Q: What does DFT-r2SCAN give for LiCmTi2O6 [Pmc2_1]?
A: The electron density-of-states effective mass is 6.2 mₑ, the Nc at room temperature is 3.9e+20 per cm³, the splitting between the lowest CB and the next like-spin CB is 0.02 eV, the effective mass (holes) is 7.6 mₑ, the DOS effective mass m*_DOS (holes) is 10 mₑ and the effective valence band density of states (300 K) is 8.4e+20 per cm³.

Task: estimate the r2SCAN+rVV10 result for AlGaRb2S4 [Fddd].
Answer: electron density-of-states effective mass 0.48 mₑ, Nc at room temperature 8.4e+18 per cm³, spacing of the two lowest CBs 0.29 eV, effective mass (holes) 2.0 mₑ, DOS effective mass m*_DOS (holes) 2.6 mₑ and effective valence band density of states (300 K) 1e+20 per cm³

Task: estimate the r2SCAN+rVV10 result for C31H32BrN3O3 [P1].
Answer: electron density-of-states effective mass 11 mₑ, Nc at room temperature 9.1e+20 per cm³, spacing of the two lowest CBs 0.65 eV, effective mass (holes) 4.1 mₑ, DOS effective mass m*_DOS (holes) 7.4 mₑ and effective valence band density of states (300 K) 5.1e+20 per cm³

Task: estimate the r2SCAN+rVV10 result for C11H16N2O5S [P-1].
Answer: electron density-of-states effective mass 8.6 mₑ, Nc at room temperature 6.3e+20 per cm³, spacing of the two lowest CBs 0.05 eV, effective mass (holes) 19 mₑ, DOS effective mass m*_DOS (holes) 12 mₑ and effective valence band density of states (300 K) 1e+21 per cm³

Task: estimate the r2SCAN+rVV10 result for MnRb2Se6Zr2 [C2/m].
Answer: electron density-of-states effective mass 2.3 mₑ, Nc at room temperature 8.5e+19 per cm³, splitting between the lowest CB and the next like-spin CB 0.00 eV, effective mass (holes) 2.8 mₑ, DOS effective mass m*_DOS (holes) 6.6 mₑ and effective valence band density of states (300 K) 4.3e+20 per cm³

Q: What does r2SCAN+rVV10 give for Br8Ca3Cs2 [C2/m]?
A: The electron density-of-states effective mass is 0.43 mₑ, the Nc at room temperature is 7e+18 per cm³, the spacing of the two lowest CBs is 0.48 eV, the effective mass (holes) is 7.2 mₑ, the DOS effective mass m*_DOS (holes) is 8.4 mₑ and the effective valence band density of states (300 K) is 6.1e+20 per cm³.

Task: estimate the r2SCAN+rVV10 result for AgLaSe2 [P2_12_12_1].
Answer: electron density-of-states effective mass 2.8 mₑ, Nc at room temperature 1.2e+20 per cm³, spacing of the two lowest CBs 0.00 eV, effective mass (holes) 0.78 mₑ, DOS effective mass m*_DOS (holes) 0.77 mₑ and effective valence band density of states (300 K) 1.7e+19 per cm³

Q: What does r2SCAN+rVV10 give for C13H20O6S [P-1]?
A: The electron density-of-states effective mass is 14 mₑ, the Nc at room temperature is 1.3e+21 per cm³, the spacing of the two lowest CBs is 0.00 eV, the DOS effective mass m*_DOS (holes) is 21 mₑ, the effective valence band density of states (300 K) is 2.4e+21 per cm³ and the VB1–VB2 splitting is 0.00 eV.

Q: What does DFT-r2SCAN give for IrNpO6Sr [P-31c]?
A: The electron density-of-states effective mass is 9.9 mₑ, the Nc at room temperature is 7.8e+20 per cm³, the splitting between the lowest CB and the next like-spin CB is 0.00 eV, the effective mass (holes) is 4.5 mₑ, the DOS effective mass m*_DOS (holes) is 3.5 mₑ and the effective valence band density of states (300 K) is 1.7e+20 per cm³.

Q: What does r2SCAN+rVV10 give for ClNdTe [P4/nmm]?
A: The electron density-of-states effective mass is 0.42 mₑ, the Nc at room temperature is 6.8e+18 per cm³, the spacing of the two lowest CBs is 1.32 eV, the effective mass (holes) is 0.42 mₑ, the DOS effective mass m*_DOS (holes) is 1.1 mₑ and the effective valence band density of states (300 K) is 2.9e+19 per cm³.

Q: What does r2SCAN+U give for Magnéli phase O9Ti5?
A: The electron density-of-states effective mass is 14 mₑ, the Nc at room temperature is 1.3e+21 per cm³, the splitting between the lowest CB and the next like-spin CB is 0.00 eV, the effective mass (holes) is 37 mₑ, the DOS effective mass m*_DOS (holes) is 11 mₑ and the effective valence band density of states (300 K) is 8.9e+20 per cm³.

Task: estimate the DFT-r2SCAN result for AlCr2Fe [F-43m].
Answer: electron density-of-states effective mass 2.7 mₑ, Nc at room temperature 1.1e+20 per cm³, splitting between the lowest CB and the next like-spin CB 0.50 eV, spin splitting between the conduction band edges 0.47 eV, effective mass (holes) 2.4 mₑ and DOS effective mass m*_DOS (holes) 8.0 mₑ

Task: estimate the DFT-r2SCAN result for F6HfSn [Fm-3m].
Answer: electron density-of-states effective mass 2.2 mₑ, Nc at room temperature 7.9e+19 per cm³, spacing of the two lowest CBs 0.58 eV, effective mass (holes) 0.81 mₑ, DOS effective mass m*_DOS (holes) 1.9 mₑ and effective valence band density of states (300 K) 6.8e+19 per cm³

Task: estimate the r2SCAN+rVV10 result for C8H24AlGe2P [P-1].
Answer: electron density-of-states effective mass 4.4 mₑ, Nc at room temperature 2.3e+20 per cm³, spacing of the two lowest CBs 0.35 eV, effective mass (holes) 7.2 mₑ, DOS effective mass m*_DOS (holes) 6.4 mₑ and effective valence band density of states (300 K) 4e+20 per cm³

Q: What does DFT-r2SCAN give for CaCuO2 [C2/m]?
A: The electron density-of-states effective mass is 18 mₑ, the Nc at room temperature is 2e+21 per cm³, the splitting between the lowest CB and the next like-spin CB is 2.84 eV, the effective mass (holes) is 3.0 mₑ, the DOS effective mass m*_DOS (holes) is 9.3 mₑ and the effective valence band density of states (300 K) is 7.2e+20 per cm³.

Q: What does DFT-r2SCAN give for RhSbS3 [Pnma]?
A: The electron density-of-states effective mass is 1.4 mₑ, the Nc at room temperature is 4.2e+19 per cm³, the spacing of the two lowest CBs is 0.00 eV, the effective mass (holes) is 0.66 mₑ, the DOS effective mass m*_DOS (holes) is 0.78 mₑ and the effective valence band density of states (300 K) is 1.7e+19 per cm³.

Q: What does DFT-r2SCAN give for H4Rb2Si [P2_1/m]?
A: The electron density-of-states effective mass is 1.4 mₑ, the Nc at room temperature is 4.3e+19 per cm³, the spacing of the two lowest CBs is 0.00 eV, the effective mass (holes) is 2.1 mₑ, the DOS effective mass m*_DOS (holes) is 2.8 mₑ and the effective valence band density of states (300 K) is 1.1e+20 per cm³.

Task: estimate the r2SCAN+rVV10 result for tetragonal BiBrO.
Answer: electron density-of-states effective mass 0.46 mₑ, Nc at room temperature 7.8e+18 per cm³, spacing of the two lowest CBs 0.44 eV, effective mass (holes) 1.2 mₑ, DOS effective mass m*_DOS (holes) 3.4 mₑ and effective valence band density of states (300 K) 1.5e+20 per cm³

Task: estimate the DFT-r2SCAN result for AgScGeS3 [Pnma].
Answer: electron density-of-states effective mass 0.57 mₑ, Nc at room temperature 1.1e+19 per cm³, spacing of the two lowest CBs 0.31 eV, effective mass (holes) 1.2 mₑ, DOS effective mass m*_DOS (holes) 2.0 mₑ and effective valence band density of states (300 K) 7.2e+19 per cm³

Q: What does DFT-r2SCAN give for Ba2F6Zn [I4/mmm]?
A: The electron density-of-states effective mass is 0.60 mₑ, the Nc at room temperature is 1.2e+19 per cm³, the spacing of the two lowest CBs is 1.28 eV, the effective mass (holes) is 4.7 mₑ, the DOS effective mass m*_DOS (holes) is 11 mₑ and the effective valence band density of states (300 K) is 9.2e+20 per cm³.

Q: What does DFT-r2SCAN give for K2O7Pa2Sr [I4/mmm]?
A: The electron density-of-states effective mass is 11 mₑ, the Nc at room temperature is 8.8e+20 per cm³, the spacing of the two lowest CBs is 0.01 eV, the effective mass (holes) is 5.2 mₑ, the DOS effective mass m*_DOS (holes) is 6.0 mₑ and the effective valence band density of states (300 K) is 3.7e+20 per cm³.

Task: estimate the r2SCAN+rVV10 result for Cl4Cs2I2Ta [I4/mmm].
Answer: electron density-of-states effective mass 1.3 mₑ, Nc at room temperature 3.7e+19 per cm³, splitting between the lowest CB and the next like-spin CB 0.16 eV, spin splitting between the conduction band edges 0.39 eV, effective mass (holes) 1.4 mₑ and DOS effective mass m*_DOS (holes) 0.85 mₑ

Task: estimate the DFT-r2SCAN result for ordered Hf0.5Zr0.5O2 [P4/nbm].
Answer: electron density-of-states effective mass 0.89 mₑ, Nc at room temperature 2.1e+19 per cm³, spacing of the two lowest CBs 0.61 eV, effective mass (holes) 2.1 mₑ, DOS effective mass m*_DOS (holes) 11 mₑ and effective valence band density of states (300 K) 9.5e+20 per cm³

Q: What does r2SCAN+U+rVV10 give for Br2ClMnRb [R-3m]?
A: The electron density-of-states effective mass is 3.2 mₑ, the Nc at room temperature is 1.4e+20 per cm³, the splitting between the lowest CB and the next like-spin CB is 0.00 eV, the effective mass (holes) is 3.2 mₑ, the DOS effective mass m*_DOS (holes) is 7.4 mₑ and the effective valence band density of states (300 K) is 5.1e+20 per cm³.

Task: estimate the DFT-r2SCAN result for Tl2Fe3S4 [Ibam].
Answer: electron density-of-states effective mass 3.8 mₑ, Nc at room temperature 1.9e+20 per cm³, splitting between the lowest CB and the next like-spin CB 0.07 eV, effective mass (holes) 5.9 mₑ, DOS effective mass m*_DOS (holes) 5.3 mₑ and effective valence band density of states (300 K) 3e+20 per cm³

Task: estimate the r2SCAN+rVV10 result for AgLaSe3Sr [Pnma].
Answer: electron density-of-states effective mass 1.5 mₑ, Nc at room temperature 4.8e+19 per cm³, spacing of the two lowest CBs 0.00 eV, effective mass (holes) 1.0 mₑ, DOS effective mass m*_DOS (holes) 1.4 mₑ and effective valence band density of states (300 K) 4.3e+19 per cm³

Q: What does r2SCAN+rVV10 give for Na2AgAsS4 [I-4]?
A: The electron density-of-states effective mass is 1.1 mₑ, the Nc at room temperature is 2.9e+19 per cm³, the spacing of the two lowest CBs is 1.96 eV, the effective mass (holes) is 1.2 mₑ, the DOS effective mass m*_DOS (holes) is 1.4 mₑ and the effective valence band density of states (300 K) is 4.1e+19 per cm³.

Task: estimate the DFT-r2SCAN result for Cs2NpO6Pr [Fm-3m].
Answer: electron density-of-states effective mass 46 mₑ, Nc at room temperature 7.8e+21 per cm³, spacing of the two lowest CBs 0.76 eV, effective mass (holes) 2.6 mₑ, DOS effective mass m*_DOS (holes) 7.4 mₑ and effective valence band density of states (300 K) 5.1e+20 per cm³

Task: estimate the r2SCAN+rVV10 result for C13H32Br2N2O2 [P1].
Answer: electron density-of-states effective mass 0.77 mₑ, Nc at room temperature 1.7e+19 per cm³, spacing of the two lowest CBs 0.64 eV, effective mass (holes) 21 mₑ, DOS effective mass m*_DOS (holes) 15 mₑ and effective valence band density of states (300 K) 1.5e+21 per cm³

Q: What does DFT-r2SCAN give for Gd2O6Pu [P-3m1]?
A: The electron density-of-states effective mass is 17 mₑ, the Nc at room temperature is 1.8e+21 per cm³, the splitting between the lowest CB and the next like-spin CB is 0.17 eV, the spin splitting between the conduction band edges is 0.67 eV, the effective mass (holes) is 2.5 mₑ and the DOS effective mass m*_DOS (holes) is 2.1 mₑ.

Q: What does DFT-r2SCAN give for BaO2SrTe2Zn2 [P3m1]?
A: The electron density-of-states effective mass is 0.23 mₑ, the Nc at room temperature is 2.7e+18 per cm³, the spacing of the two lowest CBs is 0.22 eV, the effective mass (holes) is 0.75 mₑ, the DOS effective mass m*_DOS (holes) is 1.6 mₑ and the effective valence band density of states (300 K) is 5e+19 per cm³.

Task: estimate the r2SCAN+U result for Li2MnO6Ru [C2].
Answer: electron density-of-states effective mass 9.0 mₑ, Nc at room temperature 6.8e+20 per cm³, splitting between the lowest CB and the next like-spin CB 0.52 eV, effective mass (holes) 2.8 mₑ, DOS effective mass m*_DOS (holes) 5.7 mₑ and effective valence band density of states (300 K) 3.4e+20 per cm³